AgAlGe₂O₆ (C2/c, #15), Ga_Ge by hybrid DFT (HSE06) (remark: further charges may be stable) -> (0/−1) defect level above the top of the valence band 0.64 eV, (0/−1) defect level below the bottom of the conduction band 2.60 eV
ordered Hf₀.₅Zr₀.₅O₂ (Pc, #7), Al_Hf–Mg_Hf center, ordered alloy phase by hybrid DFT (HSE06) (remark: the host may rearrange around Al_Hf–Mg_Hf(0); the host may rearrange around Al_Hf–Mg_Hf(-1)) -> (0/−1) defect level above the top of the valence band 1.07 eV, (0/−1) defect level below the bottom of the conduction band 4.51 eV
baddeleyite (ZrO₂), F_O–Vac_O center by PBE0 -> (+3/+2) defect level above the top of the valence band 3.94 eV, (+2/+1) defect level above the top of the valence band 4.19 eV, (+1/0) defect level above the top of the valence band 5.09 eV, (0/−1) defect level above the top of the valence band 5.46 eV
TlNdS2 (R-3m), N on S's site by hybrid DFT (HSE06) (remark: 4f levels left out) -> (0/−1) defect level above the top of the valence band 0.00 eV, (0/−1) defect level below the bottom of the conduction band 2.16 eV
AgSO3F (P21), F vacancy, site 2a at 0.24 0.76 0.62 by hybrid DFT (HSE06) -> (+1/0) defect level above the top of the valence band 1.74 eV, (+1/0) defect level below the bottom of the conduction band 2.66 eV, (0/−1) defect level above the top of the valence band 1.76 eV, (0/−1) defect level below the bottom of the conduction band 2.63 eV
Hf₃O₃N₂ (Cm, #8), Cl_O, 2a site at (0.91, 0, 0.82) by r2SCAN with HSE06 band edges -> (+1/0) defect level above the top of the valence band 3.34 eV, (+1/0) defect level below the bottom of the conduction band 1.21 eV, (0/−1) defect level above the top of the valence band 3.63 eV, (0/−1) defect level below the bottom of the conduction band 0.91 eV
CdZnGe₂P₄ (I4̄, #82), Vac_Zn by hybrid DFT (HSE06) (remark: further charges may be stable) -> (+2/+1) defect level above the top of the valence band 0.37 eV, (+2/+1) defect level below the bottom of the conduction band 1.47 eV, (+1/0) defect level above the top of the valence band 0.44 eV, (+1/0) defect level below the bottom of the conduction band 1.41 eV, (0/−2) defect level above the top of the valence band 0.53 eV, (0/−2) defect level below the bottom of the conduction band 1.32 eV
a-LaAlO (atomic ratio La:Al:O = 20:20:60), electrons trapped by the film itself, mean across sites by hybrid DFT (HSE06) (remark: this method failed its lab check; a learned potential made the glass) -> (0/−1) defect level above the top of the valence band 4.81 eV, (0/−1) defect level below the bottom of the conduction band 0.45 eV, (0/−2) defect level above the top of the valence band 4.96 eV, (0/−2) defect level below the bottom of the conduction band 0.31 eV